First-principles data

compound  symmetry  theory  result
dicobalt nitride (Co2N)  #65  DFT (r2SCAN)  reflectivity at 450 nm 57 %; reflectivity at 550 nm 59 %; reflectivity at 633 nm 61 %; reflectivity at 650 nm 60 %
W7TcSi2  #51  DFT (r2SCAN)  mass density 15.96 g/cm3; cohesive energy per atom 7.27 eV atom⁻¹; total density of states (TDOS) at EF 0.423 per eV per atom